1. La3Mg3Pt2In (P-62m): DFT (r2SCAN) (ρλ)_max (worst transport axis) 39.0 ×10⁻¹⁶ Ω m²